Crystal, Symmetry, System, Theory, Remark, Result
Zr2Cr3Si, Cmcm, -, r²SCAN with spin–orbit coupling, -, orbital moment per Zr atom (M ∥ a) -0.008 μ_B
Ca8In2Bi, C2/m, -, r²SCAN, -, resistivity–mean free path product along the worst axis 48.1 ×10⁻¹⁶ Ω m²; transport spin polarization P_t 41 %
Cs4HfS4, I-42m, -, r²SCAN+rVV10 shifted to the HSE06 gap, -, refractive index at 589 nm (E ⊥ c) 1.97; n_c(589 nm) 1.98
Ac2O3, P-3m1, -, r²SCAN, -, ab-plane effective electron mass 0.32 m_0; c-axis electron effective mass 0.38 m_0
Au2AgIn, Fm-3m, -, r²SCAN, -, mean atomic volume 18.4 A^3/atom
Mg6ZrS8, Fm-3m, -, HSE, -, "highest Γ-point phonon frequency without LO–TO splitting (HSE06) 360 cm-1; HSE06 I_IR of the most intense line 7129 km/mol per formula unit; total IR intensity per unit volume (HSE06) 30.05 km/mol per Å³; strongest IR line intensity normalized to the sum of all IR intensities, calculated with HSE06 84 %; position of the strongest IR peak (HSE06) 221 cm-1"
KNaO, P4/nmm, -, r²SCAN, -, rms displacement of K along c at 298 K 0.127 Å; rms thermal displacement of K atoms normal to the c axis at 298 K 0.170 Å; rms displacement of Na along c at 298 K 0.127 Å; rms thermal displacement of Na atoms normal to the c axis at 298 K 0.108 Å; rms displacement of O along c at 298 K 0.110 Å; rms thermal displacement of O atoms normal to the c axis at 298 K 0.113 Å
AgIn2PSe2, I-4m2, Cr on In's site, r²SCAN+rVV10 with HSE06 band edges, further charges may be stable, number of unpaired electrons in the 0 charge state 3
CoNiSn6, R-3, -, SevenNet-0 (machine-learned potential), without LO-TO splitting, highest Γ-point phonon frequency 194 cm-1
NbGa, Cmcm, -, HSE, -, B_0 170 GPa
Ag2PdCr2S6, C2/m, -, r²SCAN shifted to the HSE06 gap, -, n_c(589 nm) 3.43; b-axis refractive index at 589 nm 3.77; refractive index n at 589 nm for polarisation normal to (100) 3.97
β-Ag2Te, P21/c, electrons, r²SCAN with spin–orbit coupling, "The undoped crystal's own electrons and holes change the coefficient by 10 μV/K or more up to 10¹⁹ per cm³ at 300 K, up to 10¹⁹ at 600 K and up to 10²⁰ at 900 K, and the second set's often at heavier doping and lower temperature too. Those values, of which some even have their sign reversed, hang on the overlap, and on giving electrons and holes the same relaxation time. r2SCAN can close a real gap. HSE06 gives these bands a gap of 0.03 eV", thermoelectric power (TEP) at 300 K with doping of 1e+18 per cubic centimetre -2 μV K⁻¹; thermoelectric power (TEP) at 300 K with doping of 1e+19 per cubic centimetre -32 μV K⁻¹; thermoelectric power (TEP) at 300 K with doping of 1e+20 per cubic centimetre -23 μV K⁻¹
LaZr2Ir2, I4/mmm, -, GGA-PBEsol, -, minimum optical phonon frequency ω_min at the Γ point (imaginary modes negative) 75.17 cm-1; ρ_ph(300 K) in the ab plane 28.76 micro-ohm cm; e-ph resistivity at 300 K (I ∥ c) 49.45 micro-ohm cm; EPC constant λ 0.394; electron mean free path λ (300 K) 5.113 nm
a-Bi0.21Si0.1Te0.69O1.895, -, -, r²SCAN+rVV10, a learned potential made the glass; this method failed its lab check; its conductivities tend to be low, AF thermal conductivity at 300 K 0.472 W m-1 K-1; α(300 K) 0.234 mm²/s
CaY3Co, C2/m, -, r²SCAN, -, formation enthalpy 0.02 eV per atom
Zr2FeGe2, P4/mbm, -, r²SCAN, -, reflectance at 450 nm 41 %; reflectance at 550 nm 45 %; reflectance at 633 nm 47 %; reflectance at 650 nm 48 %